Calculated properties

According to PBEsol+SOC, Cs3ClBr2 in P-3m1 has a lowest optical-branch frequency at the BZ center (negative for an imaginary mode) of 38.14 cm⁻¹. According to r2SCAN, Cs2RbLaF6 in P21/c has an EFG Vzz (Cs) of -4.52 ×10²¹ V/m², an EFG asymmetry parameter η at the Cs site of 0.41, a magnitude of the Cs quadrupole coupling constant of 0.375 MHz, a highest NQR transition frequency for Cs of 0.079 MHz, an EFG Vzz (Rb) of -1.35 ×10²¹ V/m² and an EFG asymmetry parameter η at the Rb site of 0.56. According to r2SCAN, SrPd5Sn3 in Cmcm has a C_abs/V of a small sphere in water (400–700 nm) of 26 μm²/μm³ and a C_abs/V of a small sphere in water (700–1350 nm) of 5.2 μm²/μm³. According to r2SCAN, MgRh2Sn4 in R-3m has a computed band-gap energy (incl. SOC) of 0.00 eV.